First-principles data

compound & space group & case & method & Sommerfeld coefficient γ [mJ/(mol K²)] & experimental value \\
\hline
GaNiW$_6$ & Pm-3, cubic & - & PBEsol+DMFT & 11.560 & - \\
VTi$_2$Si$_3$ & Amm2, orthorhombic & at 12 GPa & PBEsol+DMFT & 10.734 & - \\
PtNi & C2/m, monoclinic & - & PBEsol+DMFT & 23.68 & Pt0.5Ni0.5 (alloy, disordered fcc, Fm-3m): Sommerfeld coefficient = 12.81 mJ/(mol K²) (polycrystal, disordered, low-temperature specific heat) \\
PdCo$_4$ & R-3m, rhombohedral & - & PBEsol+DMFT & 97.30 & - \\
Nb$_2$Hf$_2$CN$_3$ & P2/m, monoclinic & - & PBEsol+DMFT & 7.984 & - \\
PdIrHfSc & F-43m, cubic & - & PBEsol+DMFT & 5.468 & - \\
MnCr$_2$ & Cmcm, orthorhombic & +1.6% biaxial strain in the (010) plane & PBEsol+DMFT & 13.269 & - \\
SnZnPtRh & Pmmm, orthorhombic & - & PBEsol+DMFT & 2.596 & - \\